Simulation summary

According to DFT-HSE06, Nb4Rh4SbAs3 (P-43m) has a volume of the conventional unit cell of 214.5 Å³, a number of formula units Z of 1 and a volume per atom of 17.88 Å³. At the DFT-r2SCAN level, RhPd2 (P-3m1) shows a unit cell volume of 44.13 Å³, a number of atoms in the cell of 3 and a volume per atom of 14.71 Å³.